First-principles data

We ran DFT-r2SCAN on NbV5W6 in Immm and found that its unscreened Drude plasma energy is 6.99 eV, its smallest principal value of unscreened ħω_p is 6.64 eV, its lowest bulk plasmon energy is 23.98 eV, its localized surface plasmon resonance quality factor −ε1/ε2 at 633 nm is 0.01, its absorptance averaged over the solar spectrum in the opaque limit is 35 % and its visible light transmittance of a 10 nm film is 18 %.
We ran DFT-r2SCAN on CaPt7Sb2P2 in I4/mmm, No. 139 and found that its unscreened Drude plasma energy is 4.05 eV, its smallest principal value of unscreened ħω_p is 3.44 eV, its lowest bulk plasmon energy is 15.76 eV, its localized surface plasmon resonance quality factor −ε1/ε2 at 633 nm is 0.05, its absorptance averaged over the solar spectrum in the opaque limit is 38 % and its visible light transmittance of a 10 nm film is 17 %.
We ran DFT-r2SCAN on RhPtSn2 in Pmc21, No. 26 and found that its unscreened Drude plasma energy is 4.10 eV, its smallest principal value of unscreened ħω_p is 3.11 eV, its lowest bulk plasmon energy is 15.59 eV, its absorptance averaged over the solar spectrum in the opaque limit is 44 %, its visible light transmittance of a 10 nm film is 26 % and its spectral extent of optical hyperbolicity is 0.00 eV.
When Ti5Rh2In4 in Pbam, No. 55 is calculated with DFT-r2SCAN, the unscreened Drude plasma energy is 2.44 eV, the smallest principal value of unscreened ħω_p is 1.52 eV, the lowest bulk plasmon energy is 13.38 eV, the absorptance averaged over the solar spectrum in the opaque limit is 43 %, the visible light transmittance of a 10 nm film is 23 % and the spectral extent of optical hyperbolicity is 0.00 eV.
When Ta3WRu in Cmcm, No. 63 is calculated with DFT-r2SCAN, the unscreened Drude plasma energy is 4.43 eV, the smallest principal value of unscreened ħω_p is 3.63 eV, the absorptance averaged over the solar spectrum in the opaque limit is 39 %, the visible light transmittance of a 10 nm film is 11 % and the mean imaginary part of the interband dielectric function from 800 to 2500 nm is 36.
When SrPdZn6 in P4/mmm, No. 123 is calculated with DFT-r2SCAN, the unscreened Drude plasma energy is 6.20 eV, the smallest principal value of unscreened ħω_p is 5.73 eV, the lowest bulk plasmon energy is 11.17 eV, the localized surface plasmon resonance quality factor −ε1/ε2 at 633 nm is 1.7, the absorptance averaged over the solar spectrum in the opaque limit is 22 % and the visible light transmittance of a 10 nm film is 31 %.
When Mg2Ag4Sn in Immm, No. 71 is calculated with DFT-r2SCAN, the unscreened Drude plasma energy is 6.40 eV, the smallest principal value of unscreened ħω_p is 5.87 eV, the lowest bulk plasmon energy is 8.36 eV, the localized surface plasmon resonance quality factor −ε1/ε2 at 633 nm is 0.79, the absorptance averaged over the solar spectrum in the opaque limit is 25 % and the visible light transmittance of a 10 nm film is 27 %.
When Mg4Pd2CuAu in R-3m, No. 166 is calculated with DFT-r2SCAN, the unscreened Drude plasma energy is 7.84 eV, the smallest principal value of unscreened ħω_p is 7.78 eV, the lowest bulk plasmon energy is 14.19 eV, the localized surface plasmon resonance quality factor −ε1/ε2 at 633 nm is 1.7, the absorptance averaged over the solar spectrum in the opaque limit is 19 % and the visible light transmittance of a 10 nm film is 37 %.